Computed values

intermetallic Mg4IrZn (I4/mcm, no. 140) by r2SCAN meta-GGA → density of states at the Fermi level 0.44 per eV per atom
titanium nitride (Ti2N) (P-3m1, no. 164), +1.2% shear deformation between [11-20] and [1-100] by HSE03 → lowest ω_opt(Γ) (< 0 if imaginary) 203.8 cm⁻¹
C11H14AuCl4NOS (P-1, no. 2) by r²SCAN+rVV10 → per-atom electron population of the occupied C(2p) states 2.8, C 2p-band center vs. VBM (occupied states) -4.43 eV, per-atom electron population of the occupied O(2p) states 4.4, O 2p-band center vs. VBM (occupied states) -3.15 eV, per-atom electron population of the occupied S(3p) states 3.6, S 3p-band center vs. VBM (occupied states) -3.71 eV
MgPTe3 (C2/m) by r²SCAN+rVV10 → energy above hull (E_hull) 52 meV per atom, cohesive energy Ec 2.95 eV per atom, ρ 4.77 g/cm^3, heat of formation with spin-orbit effects included -0.374 eV per atom